First-principles data

r2SCAN+rVV10 predicts that monolayer GaS on Ni(110) has an unrelaxed work of adhesion of 1.282 J/m^2, a height of the monolayer above the substrate surface of 1.977 Å, a work function Φ of the contact of 4.370 eV and an E_vac(with sheet) − E_vac(without sheet) of -0.044 eV.

r2SCANh predicts that Hg₄TeS₃ (Pmn2₁, #31) has a magnetic moment per atom of 0.0 Bohr magnetons per atom.

r²SCAN predicts that K₃Mg₂₀In₁₄ (Pm3̄m, #221) has a Fermi-level DOS projected onto In 5s orbitals (per eV per In atom) of 0.031 and a Fermi-level DOS projected onto In 5p orbitals (per eV per In atom) of 0.33.

r2SCAN+rVV10 predicts that Rb₄PbBr₆ (R3̄c, #167) has a minimum Pb–Br interatomic distance of 3.01 Å and a minimum Rb–Br interatomic distance of 3.39 Å.

r²SCAN gives Cu₂Ti₃O₈ (C2/m, #12) a percent change in lattice parameter a per 1% change in volume of 0.65, a relative change in lattice constant b (%) for a volume expansion of 1% of 0.17 and an axial strain ε_c (%) at a volume strain of 1% of 0.25.

HSE predicts that Ni2Sc2O7 (Fd-3m) has a calculated direct gap E_g^dir of 2.00 eV and a calculated band-gap energy (incl. SOC) of 2.00 eV.

r2SCAN+rVV10 with HSE06 band edges predicts that RbHoSe₂(101̄4) grown on ferroelectric orthorhombic ZrO₂(210) (remark: 4f levels left out) has a VBO (RbHoSe₂ relative to ZrO₂) of 2.60 eV and a CBO (RbHoSe₂ relative to ZrO₂) of -0.337 eV.

r2SCAN+U shifted to the HSE06 gap predicts that K3UGe2O8 (P-3m1) has a long-wavelength index of refraction of 1.79, a high-frequency dielectric constant of 3.19, a 589 nm refractive index of 1.82, a static electronic birefringence of 0.047, a birefringence value (Δn) at λ = 589 nm of 0.051 and an Abbe number V_d of 28.

a calculation of effective masses (r2SCAN on HSE06's structure, without spin-orbit coupling) predicts that MgAl2GeN4 (I-42m) has an electron effective mass for density of states calculations of 0.39 m0, a valence-band DOS effective mass of 6.51 m0, a ⟨m_h*⟩ of 2.03 m0, a minimum interband spacing to the next-higher band over near-edge electron states of 0.07 eV, a lightest principal electron mass of 0.30 m0 and an effective electron mass m_n* in the direction of largest mass of 0.59 m0.

r2SCAN with HSE06 band edges gives a zirconium substitutional on lanthanum in La₃CuGeS₇ (P6₃, #173) (remark: further charges may be stable) a zero-phonon line for hole capture in charge state 0 of 1.99 eV, a relaxation energy E_rel (hole capture, initial charge 0) of 0.35 eV, a ⟨ħω⟩ (h⁺ capture, initial q = 0) of 25 meV, a Huang–Rhys factor (lower bound) for hole capture in the 0 charge state of 13.7, a classical activation barrier to radiationless hole capture at a centre of charge 0 of 1.95 eV and a PL peak position for radiative hole capture by the 0 charge state of 1.65 eV.

r²SCAN predicts that PaTaC2 (R-3m) has a bulk modulus of 251 GPa.

r2SCAN+rVV10 gives (C4H6O6)(C4H4N2) (P1) a minimum H–O interatomic distance of 0.98 Å, a minimum C–H interatomic distance of 1.08 Å, a minimum C–O interatomic distance of 1.21 Å and a minimum C–N interatomic distance of 1.33 Å.

r2SCAN+U+rVV10 gives CsLiMnI₄ (P2₁/m, #11) an unsigned on-site spin magnetic moment (Mn, w/ SOC) of 4.49 μB.

r²SCAN predicts that CoGaAl (Pnma, #62) has a plasma frequency along the a axis of 3.1 eV, an ω_p (E ∥ b) of 4.7 eV and a Drude plasma energy ħω_p in the c direction of 2.9 eV.

r2SCAN+rVV10 predicts that Rb₄As₂S₅ (Cm, #8) has an average Bader volume per Rb atom of 28.5 Å^3, an average Bader volume per As atom of 26.7 Å^3 and an average Bader volume per S atom of 35.8 Å^3.

r2SCAN + spin-orbit coupling gives holes in monoclinic HfO2 (P21/c) a peak relaxation-time-normalized power factor at room temperature of 14 ×10¹⁰ W/(m K² s), a peak relaxation-time-normalized power factor at 600 K of 29 ×10¹⁰ W/(m K² s) and a peak relaxation-time-normalized power factor at 900 K of 41 ×10¹⁰ W/(m K² s).

r²SCAN gives YSc₂Au₄Zn (R3̄m, #166) an elastic stiffness constant C11 of 165 GPa, an elastic stiffness constant C12 of 76.8 GPa, an elastic stiffness constant C13 of 67.9 GPa and an elastic stiffness constant C33 of 112 GPa.

SevenNet-0 (machine-learned potential) predicts that Pb2Cd3Se3Te2 (R3m) has a C44 of 4.58 GPa, a Poisson's ratio ν_H in the Hill approximation of 0.399, a longitudinal acoustic velocity (polycrystalline average) of 2.723 km/s, an aggregate shear-wave velocity V_S of 1.117 km/s and a θ_D from the mean sound velocity of 114.0 K.

r2SCAN shifted to the HSE06 gap gives BiGa₂RuO₈ (Cmmm, #65) a calculated absorption onset relative to the band gap of 0.00 eV, a direct optical absorption onset E_onset at 10 μm⁻¹ of 1.48 eV, a coefficient of direct absorption for 589 nm light of 2.5 per μm and a maximum theoretical PV efficiency for a 0.5-micrometer-thick absorber (direct absorption only) of 32.2 %.

HSE gives a disordered solid solution of ZnO₀.₉₆₉S₀.₀₃₁ (F4̄3m, #216) a calculated band-gap energy (incl. SOC) of 2.32 eV and a calculated band-gap bowing of 2.77 eV.

r²SCAN predicts that Mg₂ZrTiO₆ (R3, #146) (+3% (112̄0) biaxial strain) has an onset energy of strong light absorption (abs. coeff. 10/μm) of 4.139 eV, an optical reflectivity at a wavelength of 589 nm of 13.93 %, a 589 nm refractive index of 2.191, a 589 nm extinction coefficient of 0.000, a 193 nm refractive index of 2.255 and a 193 nm extinction coefficient of 1.169.

r²SCAN gives EuOs₄B₄ (P4₂/n, #86) an average Bader volume per Eu atom of 17.2 Å^3, an average Bader volume per Os atom of 16.4 Å^3 and an average Bader volume per B atom of 8.0 Å^3.

r2SCAN+rVV10 with HSE06 band edges predicts that Sr vacancy in SrCaSe2 (P4/nmm) (in the growth that favours it most) has an E_f(q = +2, E_F = E_VBM) of 1.84 eV, an E_f(q = -1, E_F = E_VBM) of 2.99 eV and an E_f(q = -2, E_F = E_VBM) of 3.99 eV.

r²SCAN predicts that Zn2SnSiP4 (I-4) has an energy separation between the two highest valence bands of 0.00 eV.